r²SCAN+D3(BJ) predicts that TiSc$_{2}$N$_{3}$ in Cmmm, no. 65 has a volume of 11 Å³/atom.

r²SCAN predicts that iron mononitride in Cmcm, no. 63 has a net moment of 0.0 μB/atom.

Experimentally, Se (amorphous) has a formation enthalpy of 1.2 kcal/mol (298 K, glassy). r²SCAN+rVV10 gives t-elemental selenium an energy of formation of 0.0 eV/atom.

r²SCAN+rVV10 predicts that AuLaS$_{2}$ in Pnnm, no. 58 has an electron density of states mass of 0.75 m_e, an effective density of conduction states at 300 K of 1.6e+19 per cm³, a distance to the next conduction band of 0.00 eV, a hole mass of 0.85 m_e, a hole density of states mass of 2.7 m_e and an effective density of valence states at 300 K of 1.1e+20 per cm³.